First-principles data

When Sc4MgAgIn2 [R-3m, No. 166] is calculated with DFT-r2SCAN, the states at the Fermi level is 0.83 per eV per atom. When SrMoON2 [P1, No. 1] is calculated with DFT-r2SCAN, the gap slope with pressure is -38.4 meV/GPa, the computed gap slope with log volume is 4.54 eV, the computed least direct gap slope with log volume is 4.47 eV and the hydrostatic bulk modulus is 118 GPa. We ran r²SCAN+rVV10 on Li2NpSnCl8 [P-1] and found that its energy above hull is 84 meV/atom, its cohesive energy is 3.73 eV/atom, its density is 3.40 g/cm³ and its formation energy with spin-orbit coupling is -1.880 eV/atom. When Ca5(PO4)3F [P63/m, No. 176] is calculated with DFT-r2SCAN, the electron mass (in the ab plane) is 0.56 m_e and the electron mass (along c) is 0.54 m_e. We ran r²SCAN with HSE06 band edges on an O-on-Br antisite defect in SrBiO2Br [Cmcm, No. 63] (growth conditions giving the lowest defect formation energy) and found that its formation energy with Fermi level at valence band top (charge 0) is 1.66 eV and its formation energy with Fermi level at valence band top (charge -1) is 3.54 eV. When HfS3 [P21/m] is calculated with DFT-r2SCAN, the band edge's slope at 300 K (valence edge at a fixed lattice) is 0.25 meV/K, the band edge's zero point shift (valence edge at a fixed lattice) is 56 meV and the band edge's shift at 300 K (valence edge at a fixed lattice) is 104 meV. When W on Ta's site in TaVO5 [P21/c] (site 4e at 0.06 0.25 0.36) is calculated with r²SCAN with HSE06 band edges (remark: further charges may be stable), the unpaired electrons (charge +1) is 0.00 and the unpaired electrons (charge 0) is 1. We ran DFT-r2SCAN on LaV6Sn6 [P6/mmm] and found that its log moment slope with log volume is 2.33 and its hydrostatic bulk modulus is 78.0 GPa. When C10H9NO6Zn [P-1] is calculated with r²SCAN+rVV10, the bulk over shear modulus is 2.45, the longitudinal sound speed is 4.35 km/s, the transverse sound speed is 2.24 km/s, the mean sound speed is 2.50 km/s, the Debye temperature is 353 K and the minimum lattice thermal conductivity is 1.1 W/(m K). When P-3m1 TiSe2(0001) deposited on P41212 TeO2(101) is calculated with r²SCAN+rVV10 (remark: this method failed a lab check: work of separation), the work of separation is 0.26 J/m². We ran DFT-r2SCAN on TaTiW2 [Fm-3m, No. 225] and found that its phonon-limited resistivity at 300 K is 12.4 μΩ cm. When CrRhTe4 [P2/m, No. 10] is calculated with r²SCAN+rVV10, the plasma frequency is 3.26 eV, the rms Fermi velocity is 4.59 ×10⁵ m/s, the resistivity times mean free path is 22.5 ×10⁻¹⁶ Ω m², the lowest plasma frequency is 2.17 eV, the highest plasma frequency is 4.15 eV and the resistivity times mean free path along best axis is 14.3 ×10⁻¹⁶ Ω m².